| Formula | Space group | System | Theory | Frequency below which heat is carried in 100 nm grains (50%) [cm-1] | Frequency below which heat is carried in 100 nm grains (90%) [cm-1] |
|---|---|---|---|---|---|
| monoclinic B2Li3O6Sc | No. 14 | at 300 K | r2SCAN meta-GGA | 95 | 223 |
| tetragonal Dy4FNa5O16Si4 | No. 82 | at 300 K | r2SCAN meta-GGA | 54 | 241 |
| monoclinic potassium palladium fluoride (K2PdF4) | No. 12 | at 300 K | r2SCAN meta-GGA | 53 | 156 |
| monoclinic barium calcium gallium arsenide (Ba2CaGa2As4) | No. 12 | at 300 K | r²SCAN+rVV10 | 50 | 110 |